{"compound": "B4WY", "space_group": "Pbam", "method": "r²SCAN", "300 K volume [Å³ per atom]": 10.70, "density ρ at T = 300 K [g/cm^3]": 8.17, "B_static [GPa]": 228, "bulk modulus K at T = 0 K [GPa]": 223, "bulk modulus K at T = 300 K [GPa]": 221, "constant-pressure heat capacity at 300 K [J/(mol K)]": 99.0}
{"compound": "InMg2Pt2", "space_group": "Immm", "method": "r²SCAN", "convex hull distance ΔE_hull [meV atom⁻¹]": 46, "atomization energy per atom [eV atom⁻¹]": 4.17, "density of states at the Fermi energy [per eV per atom]": 0.28, "band-structure Sommerfeld coefficient γ_band [mJ/(mol K²)]": 3.35, "theoretical density [g/cm^3]": 9.97, "spin-orbit-corrected formation energy per atom [eV atom⁻¹]": -0.707}